Computed values

Formula & Symmetry & System & Theory & Result \\
\hline
CaLa$_{4}$Si$_{3}$O$_{13}$ & No. 173 & - & r2SCAN meta-GGA & calculated direct gap E$_{g}$^dir 5.26 eV \\
XA-type Ti$_{2}$CoAl & - & - & DFT (PBEsol) & volume 13.9 Å3/atom \\
ordered CsCaAs$_{0.5}$P$_{0.5}$ & No. 99 & - & mBEEF & m$_{e}$* 0.60 m_e \\
Mg$_{2}$Rh$_{2}$IrZn$_{5}$ & No. 127 & 193Ir Mössbauer spectrum & r2SCAN meta-GGA & Ir Mössbauer isomer shift with respect to iridium metal -1.38 mm/s \\
TiPtSi & No. 62 & (001) surface plane, outermost layer Pt, subsurface Si & r2SCAN meta-GGA & workfunction 4.49 eV \\
SrScNi$_{10}$ & No. 47 & - & r2SCAN meta-GGA & Sr 4d partial density of states at the Fermi level per eV per Sr atom 0.20; Sc 3d partial density of states at the Fermi level per eV per Sc atom 0.27; Ni 3d partial density of states at the Fermi level per eV per Ni atom 0.76 \\
YCu$_{4}$Al$_{8}$Si & No. 139 & - & r2SCAN meta-GGA & wavelength of the reflectance dip 600 nm; dip reflectivity R$_{dip}$ 46 % \\
orthorhombic BaP2SrZn & Cmc21 & - & PBE0 & softest optical mode frequency at q = 0 (negative if unstable) 64.52 cm⁻¹ \\
Na$_{3}$Sc(BO$_{3}$)$_{2}$ & No. 14 & T/K = 300 & r2SCAN meta-GGA & lattice thermal conductivity along the a axis 1.9 W/(m·K); lattice thermal conductivity along the b axis 1.9 W/(m·K) \\
C$_{16}$H$_{6}$O$_{8}$Pb$_{2}$ & No. 12 & substitutional fluorine on the oxygen site (F$_{O}$), Wyckoff position 8j (0.2, 0.19, 0.79) & r2SCAN+rVV10 with HSE06 band edges & (+/0) CTL above the VBM 2.29 eV; (+/0) CTL below the CBM 0.96 eV; (0/-) CTL above the VBM 2.37 eV; (0/-) CTL below the CBM 0.88 eV \\
Ba$_{2}$CaCl$_{6}$ & No. 71 & - & r2SCAN+rVV10 & shortest Ca–Cl distance 2.90 angstrom; shortest Ba–Cl distance 3.11 angstrom \\
MoSi2-type Zr2Pd & I4/mmm & +3% shear strain between [110] and [001] & r2SCAN meta-GGA & softest optical mode frequency at q = 0 (negative if unstable) 109.3 cm⁻¹ \\
Rb2Ag2USe4 & C2/m & - & r2SCAN+rVV10 & m$_{e}$* (DOS) 7.4 m_e; 300 K effective density of conduction-band states N$_{C}$ 5.1e+20 cm⁻³; energy separation to the next conduction band of the same spin 0.13 eV; m$_{h}$* 2.1 m_e; density-of-states mass m$_{d}$* for holes 4.1 m_e; valence-band effective DOS at 300 K 2e+20 cm⁻³ \\
MgCuGa & No. 107 & same cell size and shape as MgPdGa & DFT (PBEsol) & DOS near E$_{F}$ (about ±0.2 eV) 0.345 states/eV per atom; average Fermi velocity 9.343 10⁵ m/s; orientationally averaged unscreened plasma frequency 8.132 eV; ab-plane unscreened plasma frequency 8.684 eV; c-axis Drude plasma frequency 6.895 eV; direction-averaged ρλ 8.580 10⁻¹⁶ Ω m² \\
LaYCo2Ge2Si4 & Amm2 & - & r2SCAN meta-GGA & softest optical mode frequency at q = 0 (negative if unstable) 97.60 cm⁻¹ \\
CuGa$_{2}$AsSe$_{2}$ & No. 119 & - & HSE06 hybrid DFT & calculated direct gap E$_{g}$^dir 0.87 eV; volumetric mass density 5.38 g/cm3; energy relative to competing phases 14 meV per atom \\